Computed values

Q: What does r²SCAN+SOC give for AgPt2S4 (silver platinum sulfide) (space group P2/m, #10) (remark: The undoped crystal's own electrons and holes change the coefficient by 10 μV/K or more up to 10¹⁸ per cm³ at 600 K and up to 10¹⁹ at 900 K, and the second set's often at heavier doping and lower temperature too. Those values, of which some even have their sign reversed, hang on the gap, and on giving electrons and holes the same relaxation time. r2SCAN usually makes a gap too narrow. HSE06 gives these bands a gap of 1.12 eV)?
A: The undoped carriers of each sign (300 K) is 1.5e+15 per cm³, the undoped carriers of each sign (600 K) is 5.2e+17 per cm³ and the undoped carriers of each sign (900 K) is 5.7e+18 per cm³.

Q: What does HSE06+SOC give for K2AuBi (space group Cmcm)?
A: The undoped carriers of each sign (900 K) is 5.8e+16 per cm³.

Task: estimate the r²SCAN+SOC result for AgP2 (space group P21/c) (remark: The undoped crystal's own electrons and holes change the coefficient by 10 μV/K or more up to 10¹⁸ per cm³ at 900 K, and the second set's often at heavier doping and lower temperature too. Those values hang on the gap, and on giving electrons and holes the same relaxation time. r2SCAN usually makes a gap too narrow. HSE06 gives these bands a gap of 1.23 eV).
Answer: undoped carriers of each sign (600 K) 1.6e+16 per cm³ and undoped carriers of each sign (900 K) 5.5e+17 per cm³

Task: estimate the r²SCAN+SOC result for Y2ZnS4 thiospinel (remark: The undoped crystal's own electrons and holes change the coefficient by 10 μV/K or more up to 10¹⁸ per cm³ at 900 K, and the second set's often at heavier doping and lower temperature too. Those values hang on the gap, and on giving electrons and holes the same relaxation time. r2SCAN usually makes a gap too narrow. HSE06 gives these bands a gap of 1.61 eV).
Answer: undoped carriers of each sign (600 K) 1.6e+15 per cm³ and undoped carriers of each sign (900 K) 9.5e+16 per cm³